| Formula | Space group | System | Method | Remark | Result |
|---|---|---|---|---|---|
| SrSi6N8 | Imm2 | - | diffusion Monte Carlo on cohesion (with LDA's fixed nodes) | - | DMC atomization energy per atom 5.88 eV/atom |
| LiPo₄Te₃ | P4/nmm, #129 | - | r2SCAN+rVV10 | - | volume 33.8 Å³/atom |
| Y₂LaN₃ | C2/m, #12 | - | r2SCAN + spin-orbit coupling | The undoped crystal's own electrons and holes change the coefficient by 10 μV/K or more up to 10¹⁸ per cm³ at 600 K and up to 10¹⁹ at 900 K, and the second set's often at heavier doping and lower temperature too. Those values, of which some even have their sign reversed, hang on the gap, and on giving electrons and holes the same relaxation time. r2SCAN usually makes a gap too narrow. HSE06 gives these bands a gap of 1.04 eV | intrinsic σ/τ at 300 K 3.8e-05 ×10¹⁸ per Ω m s; intrinsic σ/τ at 600 K 0.044 ×10¹⁸ per Ω m s; intrinsic σ/τ at 900 K 0.60 ×10¹⁸ per Ω m s |
| CaHf7O15 | P1 | - | HSE06 | - | calculated electronic band gap 5.84 eV |
| Zn₂Ni₄CoSi₈ | I4̄m2, #119 | temperature: 300 | self-consistent phonons (a learned potential corrected by r2SCAN, on DFT's structure as the potential relaxed it when warm) | - | SCPH lowest static phonon frequency of the superlattice at 300 K with an interatomic potential corrected to the r2SCAN level 42 cm^-1; static frequency of the softest cell-doubling mode at 300 K (SCPH, r2SCAN-corrected potential) 42 cm^-1; static-limit frequency of the softest q = 0 optical phonon at 300 K from SCPH with a machine-learned force field corrected to r²SCAN 79 cm^-1; degree of anharmonicity at 300 K with zero-point vibrations included (SCPH, ML potential corrected to r2SCAN) 0.20; SCPH atomic volume at 300 K using an r2SCAN-corrected potential 13.24 Å³/atom; vibrational contribution to the free energy at 300 K by SCPH with an interatomic potential corrected to the r2SCAN level 15.6 meV per atom |
| Zr₃Hf₂P₂Te₄ | R3̄m, #166 | - | r2SCAN+rVV10 | - | average interband dielectric loss factor ε″ over the 800–2500 nm band 29 |
| Cu₂LuO₄ | C2/c, #15 | (111̄) face, O termination above LuO, from the bulk band edges | HSE06 | - | surface ionization potential (IP) 6.52 eV |
| AlGaAu | F4̄3m, #216 | - | r2SCAN | - | interband imaginary permittivity ε″ at 0.5 eV 42; interband imaginary permittivity ε″ at 0.75 eV 14; interband imaginary permittivity ε″ at 1 eV 6.0; interband imaginary permittivity ε″ at 1.25 eV 4.8; interband imaginary permittivity ε″ at 1.5 eV 4.9; interband imaginary permittivity ε″ at 2 eV 5.5 |
| Sr4Ge2Bi5 | P2/m | - | r2SCAN+rVV10 | - | reflectivity at 450 nm 47 %; reflectivity at 550 nm 51 %; reflectivity at 633 nm 49 %; reflectivity at 650 nm 49 % |
| LiMgPdSb | F-43m | - | r2SCAN | - | ΔEf -0.50 eV/atom |
| Ni₉LaSi₄ | I4/mcm, #140 | - | r2SCAN | - | interband imaginary permittivity ε″ at 3 eV 9.7; interband imaginary permittivity ε″ at 5 eV 7.9 |
| VNi₃/ZnO(0001̄) | - | - | r2SCAN | - | areal energy density of the interface 0.01 J/m2 |
| CaNaAs | P4/nmm, #129 | - | r2SCAN | - | ΔEf -1.02 eV/atom |
| Zr₄O₅N₂ | I4cm, #108 | holes | r2SCAN + spin-orbit coupling | - | thermoelectric power at 900 K and a carrier density of 1e+18 cm⁻³ 757 μV K⁻¹; thermoelectric power at 900 K and a carrier density of 1e+19 cm⁻³ 559 μV K⁻¹; thermoelectric power at 900 K and a carrier density of 1e+20 cm⁻³ 360 μV K⁻¹; thermoelectric power at 900 K and a carrier density of 1e+21 cm⁻³ 157 μV K⁻¹ |
| AlTaMn₂ | Fm3̄m, #225 | - | r2SCAN + spin-orbit coupling | - | orbital moment per Mn atom (M ∥ a) -0.009 μ_B; orbital moment per Ta atom (M ∥ a) -0.049 μ_B |
| Ti5In | P-62m | - | r2SCAN | - | elastic constant C11 173 GPa; elastic constant C12 91.6 GPa; elastic constant C13 61.9 GPa; elastic constant C33 212 GPa; elastic constant C44 50.5 GPa |
| Ta₄V | R3̄m, #166 | - | PET-OMAD-S (machine-learned potential) | - | ΔEf 0.03 eV/atom |
| NiCo₃Fe₂ | C2/m, #12 | - | PET-OMat-S (machine-learned potential) | - | bulk modulus B 181 GPa |
| Al₄ZnAs₄Se | R3m, #160 | at T = 600 K | r2SCAN | - | cubic force at classical thermal amplitudes (% of harmonic) 23; percentage contribution of four-phonon processes to the scattering of heat-carrying phonons 20; percentage of κ_lat carried by phonon coherences 1 |
| Ir₄RhFe | Pmmm, #47 | - | r2SCAN | - | real dielectric function ε1(633 nm) -23; imaginary permittivity ε″ at 633 nm 42 |
| Bi₂EuCa₂ | P3̄m1, #164 | - | r2SCAN+rVV10 | - | ΔEf -1.05 eV/atom |
| CoLa₂Ba₂Te₂O₁₂ | R3̄, #148 | (011̄5) face, O (out of TeO₃) termination above LaO₂, Ba, O, TeO₂ (out of TeO₃), Co, TeO₃, O, Ba, LaO₂, LaO₂, Ba, O, TeO₃ and Co, from the bulk band edges | r2SCAN+U | - | surface ionization potential (IP) 5.55 eV |
| ZrTi3 | Pmmn | - | r2SCAN | - | volume 18.9 Å³/atom |
| U₂(C₂O₄)F₆·2H₂O | C2/c, #15 | - | r2SCAN+U | - | G 29.2 GPa; elastic modulus (E) 74.1 GPa; Poisson coefficient 0.27; crystallographic density Dx 5.25 g/cm³; inverse volume compressibility 42.3 GPa; universal anisotropy index (5G_V/GR + KV/KR − 6) 2.7 |
| Sr2(CN2)Cl2 | C2/m | O on N's site | r2SCAN with HSE06 band edges | further charges may be stable | PL FWHM (300 K, hole capture, initial charge 0) 1.11 eV |
| 1T-vanadium diselenide | - | - | HSE06+D3 | the same as without the splitting, since it is a metal in HSE06+D3 | highest Γ-point phonon frequency including LO-TO splitting 326 cm^-1 |
| Rh₃WMg₂ | P4/mmm, #123 | - | r2SCAN | - | hyperbolic bandwidth 0.00 eV; average interband dielectric loss factor ε″ over the 800–2500 nm band 32 |
| BaSn₄P₆O₂₄ | R3̄, #148 | - | r2SCAN | - | G 52.6 GPa; elastic modulus (E) 126 GPa; Poisson coefficient 0.19; crystallographic density Dx 4.13 g/cm³; inverse volume compressibility 63.9 GPa; universal anisotropy index (5G_V/GR + KV/KR − 6) 0.53 |
| SrBaAsCl | R3m, #160 | - | r2SCAN+rVV10 | - | E above hull 20 meV per atom; cohesive energy Ec 4.14 eV/atom; crystallographic density Dx 4.19 g/cm³ |
| CsMgMoF6 | Imma | - | r2SCAN+U shifted to the HSE06 gap | - | static refractive index n(0) 1.52; electronic part of the relative permittivity (εel) 2.31; 589 nm refractive index 1.53; birefringence Δn at long wavelengths 0.012; birefringence (λ = 589 nm) 0.012; Abbe no. 63 |
| amorphous 39SnO₂–31ZnO–30GeO₂ (mol%) | - | - | r2SCAN+rVV10 | a learned potential made the glass | dens. 5.679 g/cm³; elastic modulus (E) 98.089 GPa; average coordination number of the cations 5.009; bond length (mean) 1.977 Å; energy of formation -1.698 eV/atom |
| In₄HgP₄S | R3m, #160 | - | HSE06 + spin-orbit coupling | - | intrinsic σ/τ at 600 K 4.3e-05 ×10¹⁸ per Ω m s; intrinsic σ/τ at 900 K 0.0035 ×10¹⁸ per Ω m s |